Simulation summary

When rhombohedral W₁₆Zr₈O₆₃Te (R3, rhombohedral) is calculated with r2SCAN meta-GGA, the total magnetic moment is 0.00 μB/formula unit.
When CuScAsCl (R3m) is calculated with r2SCAN meta-GGA (remark: another spin order may be lower), the total magnetic moment is 0.62 μB/formula unit.